First-principles data

monoclinic Br2H6N2Pb in C2/m; r2SCAN+rVV10; E_f -0.57 eV atom⁻¹
tetragonal Au5GeIn in P4/mmm; DFT-r2SCAN; E_f -0.02 eV atom⁻¹
rhombohedral Ga2RuSc4Zn in R-3m; DFT-r2SCAN; E_f -0.63 eV atom⁻¹
tetragonal Cl4Li2Mn in I-4; DFT-r2SCAN; E_f -1.85 eV atom⁻¹
hexagonal potassium hexafluorouranate(IV) in P-62m; SevenNet-0 (machine-learned potential); E_f -3.31 eV atom⁻¹
cubic Co4PdTa in F-43m; DFT-r2SCAN; E_f -0.12 eV atom⁻¹
tetragonal Ni3P2 in P-4m2; optB86b-vdW (remark: doubtful: it includes the strain energy of another functional's geometry); E_f -0.40 eV atom⁻¹
triclinic Cu2Pd4Zn in P1; DFT-r2SCAN; E_f -0.21 eV atom⁻¹
Ba4Lu2ScHO7I2 in I4mm; DFT-r2SCAN; E_f -2.97 eV atom⁻¹
LiNbO3-type FeInO3 in R3c; r2SCAN+U; E_f -1.79 eV atom⁻¹
La6ScAg5 in Cmmm; DFT-r2SCAN; E_f -0.18 eV atom⁻¹
SrBi2S4 in R-3m; MS1 (remark: doubtful: it includes the strain energy of another functional's geometry); E_f -0.83 eV atom⁻¹
triclinic Cu2Mg7O9 in P-1; DFT-r2SCAN; E_f -2.44 eV atom⁻¹
monoclinic ClCs2HO in P21/m; DFT (LDA) (remark: doubtful: it includes the strain energy of another functional's geometry); E_f -1.77 eV atom⁻¹
cubic magnesium polonide in F-43m; HSE06+D3; E_f -0.68 eV atom⁻¹
α-beryllium bromide; BEEF-vdW; E_f -1.03 eV atom⁻¹ [observed: formation enthalpy = -369.9 kJ/mol (298 K)]